PbSnO₃–BaZr₀.₅Ge₀.₅O₃ heterointerface on PbSnO₃(001)
functional: a dielectric-dependent hybrid+SOC
remark: this method failed a lab check: barrier for electrons
CBO (second layer − the first layer): 2.210 eV

hexagonal ScMgZn [P6̄2m, No. 189]
functional: DFT-r2SCAN
Sc-site V_zz: 1.66 ×10²¹ V/m²
Sc-site field-gradient asymmetry parameter: 0.39
absolute value of eQV_zz/h at the scandium nucleus: 8.83 MHz
Sc NQR frequency ν_NQR (highest line): 1.86 MHz
Mg-site V_zz: 0.61 ×10²¹ V/m²
Mg-site field-gradient asymmetry parameter: 0.55

CdZn3S3Te [Cm]
functional: revPBE0
minimum optical phonon frequency ω_min at the Γ point (imaginary modes negative): 37.51 cm-1

3C-SiC(110)–Mo interface
functional: DFT-r2SCAN
γ_int: 2.12 J/m^2